trigonal NbV3C2P2 (space group P3m1, trigonal) / r2SCAN / unit cell volume: 93.52 Å³ / number of atoms in the cell: 8 / volume per atom: 11.69 Å³
tetragonal NaBaMgGaSe2S2 (space group P-4, tetragonal) / r2SCAN / cell volume V (Z = 2): 414.2 Å³ / volume per atom: 25.89 Å³
face-centered cubic tantalum metal / LDA / unit cell volume: 71.39 Å³ / number of atoms in the cell: 4
rhombohedral Ca4VO6 (space group R-3c, rhombohedral) / PBE+U / conventional cell volume (hexagonal axes, 66 atoms): 847.4 Å³
Tl3AsS4 fangite / MS2 / unit-cell volume: 892.8 Å³ / number of formula units Z: 4
rhombohedral Rb2Mn2O3(SeO4)2 (space group R3, rhombohedral) / r2SCAN+U / volume of the unit cell (hexagonal axes): 829.8 Å³ / number of atoms in the cell: 51
hexagonal EuMg5 (space group P6/mmm, hexagonal) / HSE06 / conventional cell volume: 166.0 Å³ / number of atoms in the cell: 6
rhombohedral IrNi2AgO6 (space group R3, rhombohedral) / r2SCAN+rVV10 (remark: doubtful) / cell volume V (hexagonal axes): 314.2 Å³ / number of formula units Z: 3
tetragonal Na2ZnSiSe4 (space group I-4, tetragonal) / r2SCAN+rVV10 / cell volume V: 399.7 Å³ / number of atoms in the cell: 16
orthorhombic La3CoNi2 (space group Pnma, orthorhombic) / PBE / unit cell volume (24 atoms): 539.8 Å³
monoclinic Sr4Ga2SiGeN2 (space group Pm, monoclinic) / PET-OMat-S (machine-learned potential) / conventional cell volume: 236.9 Å³ / number of atoms in the cell: 10
trigonal thallous sulfide (Tl2S) (space group P-3m1, trigonal) / PBEsol (remark: doubtful: it relaxed to a cell whose proportions differ from the given one's by over 8%) / cell volume V (3 atoms): 87.55 Å³
rhombohedral Sn3GeO4 (space group R3, rhombohedral) / r2SCAN / cell volume V (hexagonal axes): 413.8 Å³ / number of atoms in the cell: 24
trigonal SnSi3CGe3 (space group P3m1, trigonal) / SCAN+rVV10 / unit cell volume: 157.4 Å³ / number of formula units Z: 1 / volume per atom: 19.67 Å³
monoclinic Li5H4F (space group C2/m, monoclinic) / PBEsol / unit cell volume (Z = 2): 159.7 Å³
monoclinic NiPd3Ge4 (space group Pm, monoclinic) / PBEsol / conventional cell volume (8 atoms): 121.4 Å³ / volume per atom: 15.18 Å³
monoclinic CdB6O10 (space group C2, monoclinic) / HSE06 / cell volume V: 363.1 Å³ / number of atoms in the cell: 34
monoclinic TaIr2 (space group P2/m, monoclinic) / HSEsol / cell volume V: 88.89 Å³ / number of formula units Z: 2 / volume per atom: 14.82 Å³
In4P3As (space group Cm) / PBEsol / unit cell volume: 417.2 Å³ / number of formula units Z: 2 / volume per atom: 26.07 Å³
orthorhombic Mg2CrO3(OH)2 (space group Pbcm, orthorhombic) / r2SCAN+rVV10 / unit-cell volume: 364.4 Å³ / number of atoms in the cell: 40 / volume per atom: 9.110 Å³
NaCl-type zinc(II) selenide / PET-OMat-S (machine-learned potential) / unit cell volume (Z = 4): 155.8 Å³
ThSi2-type barium digermanide / MS2 / volume of the conventional unit cell: 330.4 Å³ / number of formula units Z: 4
beta-white elemental phosphorus / r2SCAN+D3(BJ)-ATM / unit cell volume: 629.0 Å³ / number of atoms in the cell: 24 / volume per atom: 26.21 Å³
orthorhombic lithium tetraselenophosphate (Li3PSe4) (space group Pmn21, orthorhombic) / PBEsol / cell volume V (16 atoms): 361.6 Å³
tetragonal Co2NiPt (space group I4/mmm, tetragonal) / SevenNet-0 (machine-learned potential) / conventional cell volume: 97.49 Å³ / number of formula units Z: 2
clinoenstatite-type magnesium metagermanate / r2SCAN / volume of the unit cell (40 atoms): 434.8 Å³ / volume per atom: 10.87 Å³
rhombohedral MgSnAsSb (space group R3m, rhombohedral) / r2SCAN / cell volume V (hexagonal axes): 371.1 Å³ / number of atoms in the cell: 12 / volume per atom: 30.93 Å³
trigonal GaBAsSb (space group P3m1, trigonal) / MS-PBEl (remark: doubtful: the cell isn't fully relaxed) / unit cell volume: 250.4 Å³ / number of atoms in the cell: 12
cubic Fe8Co4GaGe3 (space group P-43m, cubic) / SevenNet-l3i5 (machine-learned potential) / cell volume V (Z = 1): 187.9 Å³
monoclinic Rb2KInI3Br (space group Pm, monoclinic) / PET-OMat-S (machine-learned potential) / unit-cell volume (Z = 1): 374.6 Å³ / volume per atom: 46.83 Å³
cubic InPuF6 (space group Fm-3m, cubic) / r2SCAN / conventional cell volume (32 atoms): 665.9 Å³ / volume per atom: 20.81 Å³
monoclinic Tl2CdNpS4 (space group P2/m, monoclinic) / r2SCAN+rVV10 / unit-cell volume: 201.0 Å³ / number of atoms in the cell: 8